DFT results

A substitutional cerium impurity at the hafnium site in HfSe₃ in P2₁/m (1/8 substitution) was studied in rVV10, where its ΔE_sub equals -0.94 eV.
CaGaMgSr in F4̄3m was studied in SevenNet-0 (machine-learned potential), where its E_form equals -0.21 eV atom⁻¹.
Within r2SCAN, a substitutional platinum dopant adjacent to a substitutional antimony dopant in c-Si is found to have a transition level ε(1+/0) measured from the VBM of 0.41 eV and a transition level ε(0/1-) measured from the VBM of 0.69 eV.
Within r2SCAN+U, CaCrFMgO₄ in C2/c is found to have a Cr 3d PDOS per atom integrated over occupied states of 3.9, an occupied Cr 3d band center relative to the valence band maximum of -4.84 eV, an O 2p PDOS per atom integrated over occupied states of 5.0, an occupied O 2p band center relative to the valence band maximum of -3.87 eV, a F 2p PDOS per atom integrated over occupied states of 5.8 and an occupied F 2p band center relative to the valence band maximum of -5.31 eV.
C₄H₁₆Cl₂CuN₄O₈ in P1̄ was studied in r2SCAN+rVV10, where its distance to the convex hull equals 600 meV per atom, its E_coh equals 3.62 eV atom⁻¹ and its D_calc equals 2.07 g/cm³.
Ge₂NSc₂Y₂ in I4/mmm was studied in LDA, where its E_form equals -1.39 eV atom⁻¹.
Within r2SCAN+D3(BJ), MoS₄W in P6̄m2 (ordered, space group P6̄m2, 50% unlike pairs) is found to have an E_form of -1.02 eV atom⁻¹.
F on O's site in Sr2ZnMoO6 in I4/m (site 8h at 0.22 0.3 0, in the growth that favours it most) was studied in r2SCAN with HSE06 band edges (remark: further charges may be stable), where its energy of formation for net charge +1 with the electron chemical potential at the VBM equals -2.47 eV and its energy of formation for net charge 0 with the electron chemical potential at the VBM equals 0.57 eV.